Calculated properties

r²SCAN+rVV10 gives Cl6 Na1 Os1 Rb1 (C2) a magnetic moment per atom of 0.0 Bohr magnetons per atom. r²SCAN+U+rVV10 gives Cl6 K1 Mn1 V1 (P312) a magnetic moment per atom of 0.8 Bohr magnetons per atom. r2SCAN gives Cr1 O8 Pt3 (P6_3mc) a magnetic moment per atom of 0.2 Bohr magnetons per atom. r2SCAN gives Cl4 Na2 O2 Pu1 (C2/m) a magnetic moment per atom of 0.2 Bohr magnetons per atom. HSE06 predicts that TlAuS2 (Pmmm) has a magnetic moment per atom of 0.0 Bohr magnetons per atom. r2SCAN gives Al3 Pd1 Y10 (P6_3/mmc) a magnetic moment per atom of 0.2 Bohr magnetons per atom. r2SCAN predicts that In2 Ti1 (P4/mmm) has a magnetic moment per atom of 0.4 Bohr magnetons per atom. HSE06 gives Al4 As6 Ga3 Sb1 (C2) a magnetic moment per atom of 0.0 Bohr magnetons per atom.